When Ga1 Ho1 O3 (space group Ia3̄, No. 206) is calculated with r²SCAN (remark: 4f levels left out), the calculated energy band gap is 4.07 eV.